Computed values

formula; symmetry; method; result
rhombohedral InGaP2; R3m, rhombohedral; PET-OMat-S (machine-learned potential); "unit cell volume (hexagonal axes) 567.1 Å³; number of formula units Z 6; volume per atom 23.63 Å³"
hexagonal LiMnP3O9; P-6c2, hexagonal; r2SCAN+U; "unit cell volume (28 atoms) 343.0 Å³; volume per atom 12.25 Å³"
triclinic Co2TaO5; P-1, triclinic; r2SCAN+U; unit cell volume (Z = 2) 175.0 Å³
Sr2Pb; Pnma; PET-OMat-S (machine-learned potential); "unit cell volume 478.9 Å³; number of atoms in the cell 12; volume per atom 39.91 Å³"